First-principles data

LiSnP (P3m1) | DFT-LDA | computed band gap 0.16 eV
hafnium tantalum nitride HfTaN₃ (Pnma) | r2SCAN meta-GGA | computed band gap 1.55 eV